Calculated properties

[DFT-r2SCAN] La8NiSn2 (C2/m): interband contribution to ε2 at 3 eV = 14, interband contribution to ε2 at 5 eV = 5.5
[DFT-r2SCAN] Ba7Ge3N2 (Cmmm): interband contribution to ε2 at 0.5 eV = 11, interband contribution to ε2 at 0.75 eV = 8.1, interband contribution to ε2 at 1 eV = 8.9, interband contribution to ε2 at 1.25 eV = 7.6, interband contribution to ε2 at 1.5 eV = 10, interband contribution to ε2 at 2 eV = 13
[DFT-r2SCAN] Sn₃Au₃K (Pmmn, No. 59): interband contribution to ε2 at 3 eV = 10, interband contribution to ε2 at 5 eV = 4.5
[DFT-r2SCAN] Nd₂CeLa₃N₆ (C2/m, No. 12): interband contribution to ε2 at 3 eV = 5.4, interband contribution to ε2 at 5 eV = 3.4
[DFT-r2SCAN] Pd6Zn2Si (P-62m): interband contribution to ε2 at 3 eV = 7.9, interband contribution to ε2 at 5 eV = 5.1
[DFT-r2SCAN] AlGaNi₄Mn₂ (P4/mmm, No. 123): interband contribution to ε2 at 3 eV = 9.0, interband contribution to ε2 at 5 eV = 7.4
[DFT-r2SCAN] AlNi₉Nb₂ (P4/mmm, No. 123): interband contribution to ε2 at 0.5 eV = 25, interband contribution to ε2 at 0.75 eV = 34, interband contribution to ε2 at 1 eV = 39, interband contribution to ε2 at 1.25 eV = 51, interband contribution to ε2 at 1.5 eV = 54, interband contribution to ε2 at 2 eV = 39
[DFT-r2SCAN] Cu₃Pd₂Ti₂ (C2/m, No. 12): interband contribution to ε2 at 3 eV = 20, interband contribution to ε2 at 5 eV = 8.1
[DFT-r2SCAN] AgCa₃Ge₃ (C2/m, No. 12): interband contribution to ε2 at 3 eV = 15, interband contribution to ε2 at 5 eV = 6.3
[DFT-r2SCAN] Ga₄Pt₃MgCa₂ (P4̄m2, No. 115): interband contribution to ε2 at 3 eV = 5.5, interband contribution to ε2 at 5 eV = 5.8
[r²SCAN+rVV10] CuBr₃ (P1̄, No. 2): interband contribution to ε2 at 3 eV = 2.7, interband contribution to ε2 at 5 eV = 0.46
[DFT-r2SCAN] GaRh₂BaGe (I4mm, No. 107): interband contribution to ε2 at 0.5 eV = 18, interband contribution to ε2 at 0.75 eV = 14, interband contribution to ε2 at 1 eV = 17, interband contribution to ε2 at 1.25 eV = 20, interband contribution to ε2 at 1.5 eV = 24, interband contribution to ε2 at 2 eV = 16
[DFT-r2SCAN] GaY₄SeS₂ (P2/m, No. 10): interband contribution to ε2 at 3 eV = 6.5, interband contribution to ε2 at 5 eV = 5.8
[r²SCAN+rVV10] Ag3Br2Cl2 (P-1): interband contribution to ε2 at 3 eV = 0.21, interband contribution to ε2 at 5 eV = 2.0
[DFT-r2SCAN] GaZn₅ (Cmmm, No. 65): interband contribution to ε2 at 0.5 eV = 132, interband contribution to ε2 at 0.75 eV = 54, interband contribution to ε2 at 1 eV = 20, interband contribution to ε2 at 1.25 eV = 11, interband contribution to ε2 at 1.5 eV = 6.9, interband contribution to ε2 at 2 eV = 6.3
[DFT-r2SCAN] ReGe₂ (C2/m, No. 12): interband contribution to ε2 at 3 eV = 15, interband contribution to ε2 at 5 eV = 19
[DFT-r2SCAN] PdPtZn6 (P4/mmm): interband contribution to ε2 at 0.5 eV = 62, interband contribution to ε2 at 0.75 eV = 31, interband contribution to ε2 at 1 eV = 14, interband contribution to ε2 at 1.25 eV = 6.7, interband contribution to ε2 at 1.5 eV = 4.6, interband contribution to ε2 at 2 eV = 7.0
[DFT-r2SCAN] ScSmSi (I4/mmm, No. 139): interband contribution to ε2 at 3 eV = 11, interband contribution to ε2 at 5 eV = 8.4
[DFT-r2SCAN] Mg4Pd2Au3 (C2/m): interband contribution to ε2 at 0.5 eV = 76, interband contribution to ε2 at 0.75 eV = 53, interband contribution to ε2 at 1 eV = 36, interband contribution to ε2 at 1.25 eV = 27, interband contribution to ε2 at 1.5 eV = 17, interband contribution to ε2 at 2 eV = 6.9
[r²SCAN+rVV10] Cu₃TeS (P2₁/m, No. 11): interband contribution to ε2 at 3 eV = 6.6, interband contribution to ε2 at 5 eV = 7.7
[DFT-r2SCAN] Al₄ZnNi₅ (P4/mmm, No. 123): interband contribution to ε2 at 0.5 eV = 50, interband contribution to ε2 at 0.75 eV = 14, interband contribution to ε2 at 1 eV = 7.0, interband contribution to ε2 at 1.25 eV = 7.0, interband contribution to ε2 at 1.5 eV = 6.9, interband contribution to ε2 at 2 eV = 7.4
[DFT-r2SCAN] Sc₈Si₃Te₄S (R3̄m, No. 166): interband contribution to ε2 at 0.5 eV = 2.8, interband contribution to ε2 at 0.75 eV = 4.2, interband contribution to ε2 at 1 eV = 8.5, interband contribution to ε2 at 1.25 eV = 12, interband contribution to ε2 at 1.5 eV = 14, interband contribution to ε2 at 2 eV = 13
[DFT-r2SCAN] Os₄Lu₃Si₁₃ (Pm3̄n, No. 223): interband contribution to ε2 at 3 eV = 16, interband contribution to ε2 at 5 eV = 17
[DFT-r2SCAN] Pd2AgSb (Fm-3m): interband contribution to ε2 at 0.5 eV = 68, interband contribution to ε2 at 0.75 eV = 30, interband contribution to ε2 at 1 eV = 17, interband contribution to ε2 at 1.25 eV = 11, interband contribution to ε2 at 1.5 eV = 7.5, interband contribution to ε2 at 2 eV = 6.5
[DFT-r2SCAN] SnLaGe (Cmcm, No. 63): interband contribution to ε2 at 0.5 eV = 49, interband contribution to ε2 at 0.75 eV = 37, interband contribution to ε2 at 1 eV = 37, interband contribution to ε2 at 1.25 eV = 34, interband contribution to ε2 at 1.5 eV = 29, interband contribution to ε2 at 2 eV = 17
[DFT-r2SCAN] LaPt3B (Imma): interband contribution to ε2 at 3 eV = 14, interband contribution to ε2 at 5 eV = 7.9
[r²SCAN+rVV10] GdI (R3̄m, No. 166): interband contribution to ε2 at 3 eV = 4.6, interband contribution to ε2 at 5 eV = 5.0
[DFT-r2SCAN] AlAg₂Ca₂ (Immm, No. 71): interband contribution to ε2 at 3 eV = 3.0, interband contribution to ε2 at 5 eV = 4.8
[DFT-r2SCAN] Fe₅Ge (P3̄m1, No. 164): interband contribution to ε2 at 3 eV = 14, interband contribution to ε2 at 5 eV = 6.5
[DFT-r2SCAN] Ru₂Ca₂As₂N (C2/m, No. 12): interband contribution to ε2 at 3 eV = 11, interband contribution to ε2 at 5 eV = 6.9
[DFT-r2SCAN] ordered Hf₀.₅Ti₀.₅In (P4/mmm, No. 123): interband contribution to ε2 at 3 eV = 14, interband contribution to ε2 at 5 eV = 14
[DFT-r2SCAN] ScMgIr (I4mm): interband contribution to ε2 at 3 eV = 14, interband contribution to ε2 at 5 eV = 8.8